Calculated properties

crystal & symmetry & theory & remark & net moment [μB/formula unit] \\
\hline
Li6Mg6In6Te17Se & P1 & DFT (r2SCAN) & - & 0.00 \\
SO$_3$ClF & P2$_1$, monoclinic & r²SCAN+D4 & - & 0.00 \\
Ga$_2$Mn$_4$VTa & I4/mmm, tetragonal & r²SCAN+rVV10 & doubtful; another spin order may be lower & 8.15 \\
InCo$_2$Cr Heusler alloy & - & WC & other calculations of this phase find no net moment & 3.14 \\
Pt$_3$Pd$_3$CoMn & Pmm2, orthorhombic & PW91 & another spin order may be lower & 7.71 \\
LaBaF$_5$ & P2$_1$/m, monoclinic & r²SCAN+rVV10 & - & 0.00 \\
L10-ordered GaMn & - & hybrid DFT (HSE06) & not the ground state & 0.00 \\
CaNiSi2 & Cmcm & DFT (r2SCAN) & - & 0.00 \\